Ge2La2Ru in C2/m by r²SCAN => bulk resistivity times mean free path along the axis where the product is largest 39.4 ×10⁻¹⁶ Ω m², current spin polarization 34 %
(ScxAl1−x)2O3 (x = 0.9375) in Ia-3, substitutionally disordered alloy by r²SCAN (remark: The cell didn't keep the structure that is given, since the atoms of one kind of site moved 0.12 Å together, so its values are those of a distorted form) => ΔHf -3.81 eV atom⁻¹
LaP3Si in P2_1/c, S(P) center, 4e site at (0.32, 0.71, 0.74), most favorable growth conditions for the defect by r2SCAN with HSE06 band edges => defect formation energy of the +1 charge state for EF at the valence band edge -0.14 eV, defect formation energy of the 0 charge state for EF at the valence band edge 1.12 eV, defect formation energy of the -1 charge state for EF at the valence band edge 2.82 eV
NaNiRuF6 in C2/m by r2SCAN+U shifted to the HSE06 gap => calculated absorption onset energy minus bandgap 0.44 eV, photon energy at which the direct absorption coefficient reaches 10 μm⁻¹ 4.58 eV, direct absorption coefficient at 589 nm 0.00 per μm, η_max of an ideal 0.5 μm thick solar cell (direct transitions only) 2.7 %
BiIn2Mg4 in Cmcm by r²SCAN => width of the photon-energy range with hyperbolic dispersion 0.00 eV, mean interband ε″ (800–2500 nm) 48
Ca2CoO6Pt in P-1 by r2SCAN+U => bulk resistivity times mean free path along the axis where the product is largest 107 ×10⁻¹⁶ Ω m²
BaO4S in P-43m by r²SCAN => ΔHf -2.29 eV atom⁻¹ [experiment: BaO4S (barite, Pnma): formation enthalpy -1465 kJ/mol, or -2.531 eV/atom (298 K)]
Bi3GaO6 in Cmc2_1, electrons as charge carriers by HSE06+SOC => maximum PF/τ at room temperature 5.4 ×10¹⁰ W/(m K² s), maximum PF/τ at 600 K 12 ×10¹⁰ W/(m K² s), maximum PF/τ at 900 K 17 ×10¹⁰ W/(m K² s)
HfCu2P2 in P-3m1, electrons by r2SCAN+SOC (remark: The undoped crystal's own electrons and holes change the coefficient by 10 μV/K or more up to 10²¹ per cm³ at 300 K, up to 10²¹ at 600 K and up to 10²¹ at 900 K, and the second set's often at heavier doping and lower temperature too. Those values hang on the overlap, and on giving electrons and holes the same relaxation time. r2SCAN can close a real gap) => maximum PF/τ at room temperature 0.37 ×10¹⁰ W/(m K² s), maximum PF/τ at 600 K 1.5 ×10¹⁰ W/(m K² s), maximum PF/τ at 900 K 3.4 ×10¹⁰ W/(m K² s)
Co3Ir4Ru in P4/mmm by r²SCAN => ε1 at 633 nm -25, ε2 at 633 nm 41
CrNiO9P2Zn in Pnma by HSE => max abs(m) in Ni atomic spheres 1.73 μ_B, max abs(m) in Cr atomic spheres 1.67 μ_B, max abs(m) in O atomic spheres 0.23 μ_B
AuTiZr2 in Ama2 by r²SCAN => Fermi-level DOS projected onto Zr 4d orbitals (per eV per Zr atom) 0.94, Fermi-level DOS projected onto Ti 3d orbitals (per eV per Ti atom) 1.16, Fermi-level DOS projected onto Au 5d orbitals (per eV per Au atom) 0.11
CuInMnTe3 in Cm by r²SCAN => MFA critical temperature Tc 114 K, Curie-Weiss temperature θCW -141 K
HgS3Se2Zn4 in Imm2 by HSE => calculated minimum direct band gap 1.840 eV, Hill-averaged shear modulus GH 27.99 GPa, Young's modulus (Voigt–Reuss–Hill average) 73.64 GPa, Poisson's ratio (Hill) 0.315, aggregate compressional wave velocity VP 4.413 km/s, speed of sound (shear waves, polycrystal) 2.292 km/s
Al4As3Sb in I-42m by r²SCAN => electron effective mass 0.23 m₀
Mg3O5Ti in Cmme by r²SCAN => density ρ 3.59 g/cm^3, energy relative to the most stable decomposition products 23 meV per atom, cohesion energy 5.77 eV atom⁻¹
Co3GeTa2 in P6_3/mmc by r²SCAN => net spin moment 0.00 Bohr magnetons per atom
CdCl2FTl in P2_1/m by r2SCAN+rVV10 => chlorine 3p occupation number per atom 5.6, occupied Cl 3p band center relative to the valence band maximum -1.85 eV, fluorine 2p occupation number per atom 5.7, occupied F 2p band center relative to the valence band maximum -2.69 eV
O12Pr3Sb5 in I-43m by r²SCAN => specific isochoric heat capacity cv at T = 298 K 0.333 kJ/(kg K)
AgTiZr in I4mm by PET-OMat-S (machine-learned potential) => mean atomic volume 19.4 Å3/atom
CF2N2Sr2(10-11) surface in P-3m1, film 9.6 angstroms in thickness by SCAN+rVV10 => calculated band gap 3.80 eV
Au2Ga3Mg4 in P-1 by r²SCAN => dNN(Au–Ga) 2.61 Å, dNN(Mg–Au) 2.77 Å
GeO8Si2Sn in P-4 by TASK => calculated largest spacing between adjacent energy levels near the Fermi level 5.947 eV, calculated highest occupied to lowest unoccupied eigenvalue gap 5.947 eV
Cd4HgTe5 in R3m by r2SCAN+rVV10 => average Bader charge of Hg 0.18 e, average Bader charge of Cd 0.61 e, average Bader charge of Te -0.52 e